First-principles data

B2Al2NAsP2 (space group No. 5) by DFT-LDA -> unit-cell volume (16 atoms) 213.1 Å³, volume per atom 13.32 Å³